Calculations on Si5C2Ge3 (I-4m2) with PBEsol yield a unit cell volume of 322.1 Å³ and a number of formula units Z of 2. With MACE-MPA-0 (machine-learned potential), we obtain for ScZr3S (Pm-3m) a unit cell volume of 117.5 Å³ and a number of atoms in the cell of 5. Calculations on hexagonal Al2CuIr (P-6m2, No. 187) with r2SCAN yield a unit cell volume (Z = 1) of 55.35 Å³. Calculations on Rb2SrOsO6 (Fm-3m) with r²SCAN+D3(BJ) yield a unit cell volume of 636.1 Å³ and a number of atoms in the cell of 40. Calculations on monoclinic PbGeSi6C6Sn2 (Pm, No. 6) with r2SCAN yield a unit cell volume of 251.4 Å³, a number of atoms in the cell of 16 and a volume per atom of 15.71 Å³. With r2SCAN, we obtain for tetragonal ZnRh2Y (P4/mmm, No. 123) a unit cell volume (Z = 1) of 65.08 Å³ and a volume per atom of 16.27 Å³. Calculations on Sn2C (P21) with r2SCAN yield a unit cell volume (48 atoms) of 1400 Å³. Calculations on CsZnSbTe3 (Cmcm) with r²SCAN+rVV10 yield a unit cell volume of 844.8 Å³ and a number of formula units Z of 4. Calculations on hexagonal Bi2Te3 (P6_3/mmc, No. 194) with vdW-DF-cx yield a unit cell volume of 348.6 Å³, a number of formula units Z of 2 and a volume per atom of 34.86 Å³. Calculations on tetragonal AuLa3O4 (P4/mmm, No. 123) with r2SCAN yield a unit cell volume (8 atoms) of 159.3 Å³. Calculations on tetragonal ZnTaGe2 (P4/mmm, No. 123) with r2SCAN yield a unit cell volume (Z = 1) of 65.46 Å³. Calculations on AgSbO3 (Fd-3m) with optB86b-vdW yield a unit cell volume of 1110 Å³, a number of atoms in the cell of 80 and a volume per atom of 13.88 Å³.